Computed values

- cubic ZrC (100) on a cubic Po (100) substrate: r2SCAN+rVV10 separation work 0.864 J/m2, shortest film–substrate distance 3.27 Å, CPD -0.474 eV
- P-6m2 WC(10-11) on Fm-3m Cu(111), fit 3: r2SCAN+rVV10 separation work 3.54 J/m2, shortest film–substrate distance 2.15 Å, CPD -0.761 eV
- tetragonal BaTiO$_3$ (110) on a tetragonal NbBO$_4$ (100) substrate: r2SCAN+rVV10 separation work 1.87 J/m2, shortest film–substrate distance 2.01 Å, dipole-induced potential shift at the interface -2.15 eV
- P-3m1 CaO2H2(0001) on P63mc ZnO(0001)A, fit 2: r2SCAN+rVV10 separation work 1.20 J/m2, shortest film–substrate distance 1.50 Å, dipole-induced potential shift at the interface -2.94 eV
- I41/amd TiO2(112) on P2/c Lu2WO6(100), fit 2: r2SCAN+rVV10 separation work 1.28 J/m2, shortest film–substrate distance 1.82 Å, dipole-induced potential shift at the interface 0.964 eV
- cubic TiC (100) on a cubic TiN (100) substrate: r2SCAN+rVV10 separation work 4.03 J/m2, shortest film–substrate distance 2.10 Å, CPD 1.72 eV
- cubic GaN (110) on a cubic YPtSb (110) substrate: r2SCAN+rVV10 separation work 1.73 J/m2, shortest film–substrate distance 2.26 Å, dipole-induced potential shift at the interface 0.45 eV
- orthorhombic Mo$_2$C (010) on an orthorhombic AlInN$_2$ (010) [wurtzite (10-10)] substrate: r2SCAN+rVV10 (remark: this method failed a lab check: work of separation) separation work 3.15 J/m2
- tetragonal SnO$_2$ (110) on a TiO$_2$ (100) (P4$_2$/mnm) substrate, lattice match 2: r2SCAN+rVV10 separation work 1.52 J/m2, shortest film–substrate distance 1.77 Å, dipole-induced potential shift at the interface -0.135 eV
- cubic VTc (110) on a monoclinic Ta$_2$Te$_3$ (20-1) substrate: r2SCAN+rVV10 separation work 1.69 J/m2, shortest film–substrate distance 2.62 Å, CPD -0.153 eV
- I41/amd Sn(100) on Pm-3m PdCu3(110), fit 2: r2SCAN+rVV10 separation work 2.58 J/m2, shortest film–substrate distance 2.56 Å, CPD -0.316 eV
- cubic Ca$_3$SnO (100) on a tetragonal Ba$_2$SnO$_4$ (001) substrate: r2SCAN+rVV10 separation work 0.91 J/m2, shortest film–substrate distance 2.26 Å, dipole-induced potential shift at the interface 1.46 eV